We ran r2SCAN+rVV10 on Cu2MgSnTe4 (I-42m) and found that its volume of the unit cell is 472.3 Å³ and its number of formula units Z is 2.

When Ge2Sb2S5 (P-3m1) is calculated with r2SCAN+rVV10, the unit cell volume (9 atoms) is 199.6 Å³.

When TiPtS2Se2 (P-3m1) is calculated with r2SCAN+rVV10, the unit cell volume (6 atoms) is 125.0 Å³ and the volume per atom is 20.83 Å³.

When LiAgCdSiSe3Te (P1) is calculated with PBEsol, the cell volume V is 203.5 Å³ and the number of formula units Z is 1.

When RuCo5Cu2 (P-6m2) is calculated with PBEsol, the conventional cell volume is 88.86 Å³, the number of formula units Z is 1 and the volume per atom is 11.11 Å³.

When LaTh2FeSb6 (C2) is calculated with r2SCAN, the conventional cell volume (40 atoms) is 1140 Å³.

When RbAg3Mg4Sb4 (I4mm) is calculated with MS-B86bl, the unit cell volume (Z = 2) is 773.0 Å³.

When NbTi3Si2Ge2 (Pmmm) is calculated with PET-OMAD-S (machine-learned potential), the volume of the conventional unit cell is 121.4 Å³ and the number of atoms in the cell is 8.

When Mg2MnReO6 (R3) is calculated with r2SCAN, the cell volume V (hexagonal axes) is 317.1 Å³ and the number of formula units Z is 3.

We ran AM05 on AgTe (Pnma) and found that its unit-cell volume is 809.0 Å³, its number of formula units Z is 16 and its volume per atom is 25.28 Å³.

When Ni4ZnGaN2 (P-6m2) is calculated with r2SCAN+rVV10, the unit cell volume is 82.91 Å³ and the number of atoms in the cell is 8.

When alpha-Zr (P63/mmc) is calculated with PBEsol, the cell volume (2 atoms) is 44.91 Å³.

When IrRhZnAl (F-43m) is calculated with LDA, the conventional cell volume (16 atoms) is 207.6 Å³.

We ran SevenNet-l3i5 (machine-learned potential) on HfSO5 (Pnma) and found that its unit cell volume is 449.4 Å³ and its number of atoms in the cell is 28.

We ran r2SCAN+D3(BJ) on TiTeSe4 (C2/m) and found that its unit cell volume is 300.2 Å³ and its number of formula units Z is 2.

When NbPt2 (I4/mmm) is calculated with GAM, the unit-cell volume is 99.07 Å³, the number of atoms in the cell is 6 and the volume per atom is 16.51 Å³.

When Mo5N6 (P63/mcm) is calculated with r2SCAN+rVV10, the unit-cell volume (Z = 2) is 227.9 Å³.

When PbSnS2 (Pmc21) is calculated with r2SCAN, the conventional cell volume is 208.6 Å³ and the number of formula units Z is 2.

When rock salt InAs is calculated with PBEsol, the volume of the conventional unit cell is 180.8 Å³, the number of formula units Z is 4 and the volume per atom is 22.60 Å³.

When B2 AlNi (Pm-3m) is calculated with EAM (force field), the volume of the conventional unit cell is 22.71 Å³, the number of formula units Z is 1 and the volume per atom is 11.36 Å³.

We ran r2SCAN+rVV10 on Au2(O2)F6 (I41/a) and found that its volume of the conventional unit cell is 645.6 Å³ and its number of atoms in the cell is 40.

When Sr3Cr2O8 (R-3m) is calculated with r2SCAN, the unit-cell volume (hexagonal axes) is 543.9 Å³ and the number of atoms in the cell is 39.

We ran HISS on Heusler YPd2In and found that its cell volume V (Z = 4) is 308.9 Å³.

When MgV2Ga4 (I4/mmm) is calculated with PET-OMAD-S (machine-learned potential), the unit-cell volume is 213.4 Å³ and the number of atoms in the cell is 14.

We ran r2SCAN on Al (P4132) and found that its unit cell volume (20 atoms) is 329.0 Å³ and its volume per atom is 16.45 Å³.

We ran r2SCAN on Ni3Ge (P63/mmc) and found that its unit cell volume (8 atoms) is 88.26 Å³.

When Zn2SiO4 (R-3) is calculated with PBEsol, the unit-cell volume (hexagonal axes, Z = 18) is 1566 Å³.

When Ba3CaZn2N2Sb2 (Pm) is calculated with r2SCAN, the volume of the unit cell is 272.6 Å³, the number of formula units Z is 1 and the volume per atom is 27.26 Å³.

When SiC3 (Pmm2) is calculated with PBE+D3(BJ), the unit cell volume (8 atoms) is 87.30 Å³.

We ran r2SCAN on YPt5Si (P4/mmm) and found that its unit cell volume is 115.2 Å³, its number of formula units Z is 1 and its volume per atom is 16.46 Å³.

When zinc blende MgSe is calculated with PET-OMAD-S (machine-learned potential), the volume of the unit cell (Z = 4) is 209.2 Å³.

We ran r2SCAN+D4 on TiNF (I41md) and found that its volume of the unit cell is 147.5 Å³ and its number of formula units Z is 4.